Simulation summary

Formula	Symmetry	Theory	Result
N1 Ta1	Pm-3m	AM05	unit cell volume 74.65 Å³; number of atoms in the cell 6
NiWO4	P2/c	DFT-PBEsol	unit cell volume 125.1 Å³; number of atoms in the cell 12
GdNi	Cmcm	DFT-r2SCAN	unit cell volume (Z = 4) 162.8 Å³; volume per atom 20.35 Å³
TiCu2Pd	P4/mmm	PET-OMat-S (machine-learned potential)	unit cell volume 55.79 Å³; number of atoms in the cell 4; volume per atom 13.95 Å³
F1 H3 Na4	P4/mmm	PET-OMat-S (machine-learned potential)	unit cell volume (Z = 1) 109.8 Å³; volume per atom 13.73 Å³
In1 Se2 Ta1	P-6m2	DFT-PBEsol	unit cell volume 92.02 Å³; number of atoms in the cell 4; volume per atom 23.01 Å³
Ga3 Ge1 Mg6 Si2	C2	DFT-HSE06	unit cell volume 469.4 Å³; number of formula units Z 2; volume per atom 19.56 Å³
Au7 Rb4 Sn2	R-3m	DFT-PBEsol	unit cell volume (hexagonal axes, 39 atoms) 1161 Å³
Hf2 Nb1 O8 Ti1	P2/m	DFT-PBE	unit cell volume (12 atoms) 144.7 Å³
Tl2TeCl6	Fm-3m	r²SCAN+rVV10	unit cell volume (Z = 4) 1001 Å³; volume per atom 27.80 Å³
Cd2HgS3	Imm2	DFT-PBE	unit cell volume 315.5 Å³; number of atoms in the cell 12; volume per atom 26.29 Å³
Nb4 Ni1 Pd3 Ta4	I4mm	DFT-PBEsol	unit cell volume (24 atoms) 389.7 Å³; volume per atom 16.24 Å³
Al2 Ga1 Li3 S10 Si10 Zn4	C2/m	r²SCAN+rVV10	unit cell volume 2381 Å³; number of formula units Z 4
Ag1 Br6 Fr2	Fm-3m	DFT-PBEsol	unit cell volume (Z = 4) 1176 Å³
Ag4 Sn1	R-3m	DFT-r2SCAN	unit cell volume (hexagonal axes) 286.0 Å³; number of formula units Z 3
C6H6As2Cl4N2	P-1	r²SCAN+rVV10	unit cell volume 579.6 Å³; number of atoms in the cell 40
Ag1 Pt1 W1	P4/nmm	PET-MAD-S 1.6 (machine-learned potential)	unit cell volume (6 atoms) 96.47 Å³
CoNi3Au3In3	P3m1	SevenNet-l3i5 (machine-learned potential)	unit cell volume (Z = 1) 174.0 Å³
SnAs	P63/mmc	MS1	unit cell volume 96.18 Å³; number of atoms in the cell 4
Ta3NbAs4	C2	PET-OMAD-S (machine-learned potential)	unit cell volume 273.8 Å³; number of formula units Z 2
Si4 Ta1 Ti1	F222	DFT-r2SCAN	unit cell volume (Z = 4) 340.7 Å³
Cu2 Fe2 O9 Sr4	P4/mmm	r²SCAN+rVV10	unit cell volume 220.5 Å³; number of formula units Z 1
Al9 Ba5	R-3m	DFT-r2SCAN	unit cell volume (hexagonal axes, 42 atoms) 1174 Å³
Ba4FeO5	Cmcm	r²SCAN+U	unit cell volume (Z = 4) 788.0 Å³
Br48 Sb15 Tl1	Cm	HSE06+D3	unit cell volume 4143 Å³; number of atoms in the cell 128; volume per atom 32.37 Å³
Ti1 W2	I4/mmm	AM05	unit cell volume 92.61 Å³; number of atoms in the cell 6
Al1 Ba3 In3 Pt3 Zn2	Cm	DFT-PBEsol	unit cell volume (Z = 2) 619.9 Å³
I2 O6 Pd1	Pbca	DFT-HSE06	unit cell volume 587.9 Å³; number of formula units Z 4
Hg3 In2 Y6 Zn1	I4mm	DFT-PBEsol	unit cell volume 588.8 Å³; number of formula units Z 2
Be1 Hg3 S2 Se2	Fmm2	DFT-PBEsol	unit cell volume (32 atoms) 750.9 Å³; volume per atom 23.46 Å³
Ba1 Pd2 Sb2	I4/mmm	DFT-r2SCAN	unit cell volume (10 atoms) 250.0 Å³
Cd1 O3 Ti1	R3c	BEEF-vdW	unit cell volume (hexagonal axes) 358.1 Å³; number of formula units Z 6